Cs3PaNp2S6 [C2/m] / r²SCAN+rVV10 / unit cell volume: 715.7 Å³ / number of formula units Z: 2
CuS2 [P2/m] / r²SCAN+rVV10 / unit cell volume (Z = 4): 198.8 Å³ / volume per atom: 16.57 Å³
Li4GdUO6 [C2] / r²SCAN+U / unit cell volume: 279.6 Å³ / number of formula units Z: 2
Sc3Al2AgSe8 [R3m] / MACE-MPA-0 (machine-learned potential) / unit cell volume (hexagonal axes, Z = 3): 1021 Å³
Sn2Pb3SeTe4 [I4mm] / r²SCAN+rVV10 / unit cell volume (20 atoms): 645.9 Å³
CuAg2SbSe4 [I-4] / HSE06 hybrid DFT / unit cell volume (16 atoms): 417.9 Å³
zinc-blende GaP / DFT (PBE) / unit cell volume: 170.4 Å³ / number of formula units Z: 4
SbGa5As6 [P31m] / GFN1-xTB (tight binding) / unit cell volume: 299.3 Å³ / number of atoms in the cell: 12
Pt2HfSc2 [P-3m1] / DFT-LDA / unit cell volume: 97.26 Å³ / number of formula units Z: 1 / volume per atom: 19.45 Å³
Pt2Gd2Ce [R-3] / r2SCAN meta-GGA / unit cell volume (hexagonal axes, 45 atoms): 1136 Å³
Rb2Na3N15 [P-1] / r2SCAN meta-GGA / unit cell volume: 339.0 Å³ / number of formula units Z: 1 / volume per atom: 16.95 Å³
Ga3Ni2Pt [P4/mmm] / DFT (PBEsol) / unit cell volume: 76.94 Å³ / number of atoms in the cell: 6
PdSiS [Pca21] / r2SCAN meta-GGA / unit cell volume (Z = 4): 197.3 Å³
Bi3Sr4Ba2O2 [I4/mmm] / r2SCAN meta-GGA / unit cell volume: 725.2 Å³ / number of atoms in the cell: 22 / volume per atom: 32.96 Å³
ZnLaGeO [P4/nmm] / r2SCAN meta-GGA / unit cell volume: 153.2 Å³ / number of formula units Z: 2
GaLiO2 [P3m1] / DFT (PBE) / unit cell volume (Z = 1): 44.88 Å³ / volume per atom: 11.22 Å³